Simulation summary

Q: What does TM give for hexagonal Ta4Mo3 (P6/mmm)?
A: The density of states N(E) averaged over approximately EF ± 0.4 eV is 0.810 states/eV per atom.

Q: What does GFN1-xTB (tight binding) give for the neutral V_C defect (site 2 of 6) in trigonal GeSi3C3Sn (P3m1) (48-site supercell)?
A: The density of states N(E) averaged over approximately EF ± 0.4 eV is 0.128 states/eV per atom.

Task: estimate the DFT (PBEsol) result for cubic Hf6Zr2N (Fm-3m).
Answer: bulk modulus B 124 GPa

Task: estimate the hybrid DFT (HSE06) result for tetragonal LaYO2Te (I4mm).
Answer: electronic dielectric constant 6.05, index of refraction (n) 2.46, birefringence δ 0.246, reflectance in the transparent region below the gap 0.178 and electronic polarizability 15.6 Å³ per formula unit